DFT results

tetragonal Ba2Zn7Al in P-4m2 by r²SCAN → ΔHf -0.2 eV per atom
tetragonal TaNb2Mo3 in P4/mmm, (103) slab, TaNb2Mo3-terminated, with TaNb2Mo3 beneath by r²SCAN → scalar surface stress ½ Tr f (positive if tensile) 3.8 N/m
monoclinic Sr2SnAsP in P21/m by HSE → calculated smallest direct gap 1.08 eV, calculated band gap including spin-orbit coupling 0.77 eV, calculated minimum vertical band gap in the presence of SOC 1.07 eV
monoclinic PbTi4O9 in C2, at the lattice parameters of PbGe4O9 by GGA-PBEsol → lowest ω_opt(Γ) (< 0 if imaginary) -25.29 1/cm
orthorhombic TaW5Mo2 in Pbam by r²SCAN → electronic DOS at the Fermi energy 0.39 per eV per atom
hexagonal Cr2AlB6 in P6/mmm by r²SCAN → resistivity × MFP, worst axis 21.9 ×10⁻¹⁶ Ω m², transport spin polarization -19 %
EuSnF7 in P21, 119Sn Mössbauer spectrum by r²SCAN → Sn Mössbauer isomer shift with respect to CaSnO3 or SnO2 -0.38 mm/s, Sn quadrupole splitting 0.19 mm/s, electric field gradient Vzz at Sn -2.04 ×10²¹ V/m², asymmetry parameter of the electric field gradient at Sn 0.86
monoclinic HfSnPtSe6 in Cm by rVV10 → incompressibility 36 GPa